Calculated properties

Crystal	Space group	Method	Electrons per atom (filled shells, Ti 3d)	Band centre from the valence band top (filled shells, Ti 3d) [eV]	Electrons per atom (filled shells, O 2p)	Band centre from the valence band top (filled shells, O 2p) [eV]
Ca3 O12 Ti5	C2/c, no. 15	r2SCAN+U	2.1	-4.76	5.0	-4.75